compound  space group  theory  result
fluorite CaF2  -  PBE  unit cell volume (12 atoms) 166.9 Å³
RbKPb2S3  Cm  HISS  unit cell volume 465.7 Å³; number of formula units Z 2
ZnInAlO4  R3m  r2SCAN  unit cell volume (hexagonal axes) 234.7 Å³; number of atoms in the cell 21; volume per atom 11.18 Å³
GaAlSb2  P3m1  PBE+D3(BJ)  unit cell volume 117.0 Å³; number of formula units Z 1; volume per atom 29.26 Å³
trigonal CdPb2I6  P-31m  r2SCAN+rVV10  unit cell volume 367.2 Å³; number of formula units Z 1
monoclinic KH2PO3S  Cm  PBEsol  unit cell volume 226.2 Å³; number of formula units Z 2
orthorhombic TaAlO4  Pbcn  r2SCAN  unit cell volume (24 atoms) 240.2 Å³; volume per atom 10.01 Å³
orthorhombic Pb2KCsBr6  Amm2  PBEsol  unit cell volume 766.9 Å³; number of formula units Z 2; volume per atom 38.35 Å³
Hg2TeSe  P-4m2  r2SCAN+D3(BJ)-ATM  unit cell volume (4 atoms) 128.2 Å³
monoclinic NbS2  Cm  r2SCAN+D3(BJ)  unit cell volume (6 atoms) 116.7 Å³
tetragonal WTa9  P4/m  r2SCAN  unit cell volume 178.0 Å³; number of formula units Z 1
hexagonal InAuZr  P6_3mc  PBEsol  unit cell volume (Z = 2) 122.5 Å³
tetragonal MoLi4O5  I4  r2SCANh  unit cell volume (Z = 2) 175.8 Å³
rhombohedral Cu3Ru2Mo3  R32  MS1  unit cell volume (hexagonal axes) 329.2 Å³; number of formula units Z 3
orthorhombic PdGeAs2  P2_12_12_1  r2SCAN+rVV10  unit cell volume 1206 Å³; number of formula units Z 16
trigonal ZnHgCdTe3  P3m1  PBE  unit cell volume 205.1 Å³; number of atoms in the cell 6
MgAlPSe  Pmn21  r2SCANh  unit cell volume 184.6 Å³; number of formula units Z 2; volume per atom 23.07 Å³
FeF3  R-3  r2SCAN+U+rVV10  unit cell volume (hexagonal axes, Z = 6) 319.4 Å³
orthorhombic Ni8Fe3Mn  Fmmm  PBEsol  unit cell volume (Z = 4) 515.9 Å³
YCdZn  P-62m  r2SCAN  unit cell volume 196.4 Å³; number of formula units Z 3
tetragonal MoZrBa2O6  P4_2/mmc  r2SCAN+U  unit cell volume 569.2 Å³; number of atoms in the cell 40
MnNi2Al4  R-3m  SevenNet-0 (machine-learned potential)  unit cell volume (hexagonal axes, 21 atoms) 282.4 Å³
SrPtAs2  P2/m  HSE06  unit cell volume 94.61 Å³; number of formula units Z 1
monoclinic Ga2Cu4Pt5Ni  C2/m  r2SCAN+SOC  unit cell volume 321.1 Å³; number of atoms in the cell 24; volume per atom 13.38 Å³